Computed values

[r2SCAN+rVV10] UO2(SeO3) (uranyl selenite) (space group P21/m, monoclinic), (10-1) surface plane, terminated by Se (out of O2Se) over 2 O, 2 O (out of O2Se) and O, from the bulk band edges: surface ionization energy = 7.28 eV
[r2SCAN+U] SrTi4O8 (space group P-1), (001) surface, ending in half a plane of Sr over 3 O, from the bulk band edges (remark: The ionisation energy lies outside the usual range, so it may be wrong): surface ionization energy = 1.42 eV
[HSE06+D3] Sn2PtS6 (space group R-3, rhombohedral), 2D sheet, 2 layers thick: surface ionization energy = 7.26 eV
[r2SCAN meta-GGA] cubic dysprosia (201) surface, terminated by O over Dy, DyO2, 2 O and O, from the bulk band edges (remark: 4f levels left out): surface ionization energy = 6.13 eV
[HSE06+D3] RhSbSe4 (space group C2/m, monoclinic), 2D sheet, number of layers: 1: surface ionization energy = 6.15 eV
[r2SCAN+rVV10] InAl4As5 (001) surface (space group P21, monoclinic): surface ionization energy = 5.56 eV
[r2SCAN meta-GGA] PrHo3S6 (001) surface (space group P21/m, monoclinic), terminated by S over HoS, from the bulk band edges (remark: 4f levels left out): surface ionization energy = 5.28 eV
[r2SCAN meta-GGA] MgZnS2 (112) surface (space group P-4m2, tetragonal), terminated by MgZnS2 over MgZnS2, from the bulk band edges: surface ionization energy = 6.56 eV